{"formula": "LiAgAl2Se3Te", "sg": "P1", "xc": "r2SCAN+D3(BJ)", "remark": "doubtful: it includes the strain energy of another functional's geometry", "enthalpy of mixing ΔH_mix from the C2 end members Li₂Al₂Se₃Te and Ag₂Al₂Se₃Te [meV atom⁻¹]": -1.880}